Calculated properties

formula, space group, functional, unit cell volume [Å³], number of formula units Z
triclinic calcium hafnium zirconium oxide (Ca16HfZr15O48), P-1, r²SCAN0, 1018, 1